First-principles data

Formula  Symmetry  Method  Remark  Result
scandium phosphate  I-4, tetragonal  PBE+D3(BJ)-ATM  -  volume of the conventional unit cell (Z = 2) 243.5 Å³
MoNiPd  Pmmn, orthorhombic  r2SCAN meta-GGA  -  volume of the conventional unit cell 161.5 Å³; number of atoms in the cell 12
B2 NiGa  Pm-3m  DFT-LDA  -  volume of the conventional unit cell (Z = 1) 23.17 Å³
Al<sub>8</sub>C<sub>5</sub>S<sub>2</sub>  P-3m1, trigonal  rev-vdW-DF2  -  volume of the conventional unit cell (15 atoms) 204.3 Å³
NpAs  Fm-3m  optPBE-vdW  -  volume of the conventional unit cell (Z = 4) 201.6 Å³
AlInN<sub>2</sub>  Pmn2<sub>1</sub>, orthorhombic  DFT (PBEsol)  -  volume of the conventional unit cell 101.9 Å³; number of formula units Z 2; volume per atom 12.73 Å³
CrMoN  P4/nmm, tetragonal  DFT (PBEsol)  -  volume of the conventional unit cell (Z = 2) 62.31 Å³; volume per atom 10.38 Å³
AlBrHgS  Cm, monoclinic  MACE-MPA-0 (machine-learned potential)  doubtful: it relaxed to a cell whose proportions differ from the given one's by over 8%  volume of the conventional unit cell (Z = 2) 261.6 Å³
N<sub>3</sub>YZr<sub>2</sub>  P-3m1, trigonal  r2SCAN meta-GGA  -  volume of the conventional unit cell 76.62 Å³; number of atoms in the cell 6
As<sub>2</sub>Ga<sub>5</sub>P<sub>3</sub>  Cm, monoclinic  r2SCAN meta-GGA  -  volume of the conventional unit cell 424.0 Å³; number of atoms in the cell 20; volume per atom 21.20 Å³
Cu<sub>2</sub>Hf<sub>3</sub>Pt  P-3m1, trigonal  r2SCAN meta-GGA  -  volume of the conventional unit cell (Z = 1) 103.9 Å³; volume per atom 17.32 Å³
alpha-cristobalite germanium dioxide  P4<sub>1</sub>2<sub>1</sub>2, tetragonal  PET-MAD-S 1.6 (machine-learned potential)  -  volume of the conventional unit cell 176.4 Å³; number of atoms in the cell 12
Cl<sub>2</sub>GaI  C2/m, monoclinic  PET-OMat-S+D3(BJ) (machine-learned potential)  -  volume of the conventional unit cell (Z = 4) 546.7 Å³
AgTe<sub>2</sub>Tl  I-4m2, tetragonal  r2SCAN+rVV10  -  volume of the conventional unit cell (Z = 2) 234.0 Å³; volume per atom 29.25 Å³
Hf2GeSeS4  R3m  r2SCAN meta-GGA  -  volume of the conventional unit cell (hexagonal axes, 24 atoms) 590.9 Å³
chalcopyrite silver gallium selenide  I-42d, tetragonal  B3LYP  -  volume of the conventional unit cell 423.9 Å³; number of formula units Z 4
AsBiK<sub>2</sub>Mg<sub>2</sub>  P4mm, tetragonal  PET-OMat-S (machine-learned potential)  -  volume of the conventional unit cell 186.4 Å³; number of atoms in the cell 6
Cd<sub>6</sub>HgTe<sub>7</sub>  R3m, rhombohedral  DFT (PBE)  -  volume of the conventional unit cell (hexagonal axes, Z = 3) 1533 Å³
Rb2Na3(N3)5  C2/m  r2SCAN meta-GGA  -  volume of the conventional unit cell 677.6 Å³; number of atoms in the cell 40; volume per atom 16.94 Å³
Cd<sub>3</sub>SSe<sub>2</sub>  P3m1, trigonal  Stillinger-Weber (force field)  -  volume of the conventional unit cell (Z = 2) 320.5 Å³
orthorhombic lithium manganese(III) oxide  -  r2SCAN+U  -  volume of the conventional unit cell 73.68 Å³; number of atoms in the cell 8
MgSc<sub>2</sub>Sn  P4/mmm, tetragonal  r2SCAN meta-GGA  -  volume of the conventional unit cell (Z = 1) 89.20 Å³
AlInO<sub>3</sub>  R-3c, rhombohedral  SevenNet-0 (machine-learned potential)  -  volume of the conventional unit cell (hexagonal axes) 309.9 Å³; number of atoms in the cell 30; volume per atom 10.33 Å³
SrPtP6  C2/m  PET-OMat-S (machine-learned potential)  -  volume of the conventional unit cell (16 atoms) 358.3 Å³; volume per atom 22.39 Å³
In2NiCu  P4/mmm  DFT (PBEsol)  -  volume of the conventional unit cell 62.35 Å³; number of formula units Z 1; volume per atom 15.59 Å³
AgCl<sub>4</sub>CsK<sub>2</sub>  Cmcm, orthorhombic  r2SCAN+rVV10  -  volume of the conventional unit cell 1002 Å³; number of atoms in the cell 32
Cs2SiAs2  P42/mcm  HSEsol  -  volume of the conventional unit cell 350.3 Å³; number of formula units Z 2; volume per atom 35.03 Å³
Cd<sub>2</sub>CsCu<sub>2</sub>KS<sub>4</sub>  Cmm2, orthorhombic  HSE06 hybrid DFT  -  volume of the conventional unit cell 536.9 Å³; number of formula units Z 2; volume per atom 26.84 Å³
As<sub>4</sub>Ga<sub>3</sub>In<sub>3</sub>N<sub>2</sub>  Pm, monoclinic  DFT (PBEsol)  -  volume of the conventional unit cell 247.5 Å³; number of formula units Z 1; volume per atom 20.63 Å³
AgAlAu<sub>2</sub>  P4/mmm, tetragonal  HSE06 hybrid DFT  -  volume of the conventional unit cell 67.07 Å³; number of atoms in the cell 4
Mn<sub>2</sub>Ni  P4/nmm, tetragonal  DFT-LDA  doubtful  volume of the conventional unit cell (6 atoms) 60.27 Å³
B<sub>4</sub>Mo<sub>2</sub>Ti  Immm, orthorhombic  HSEsol  -  volume of the conventional unit cell (Z = 2) 129.4 Å³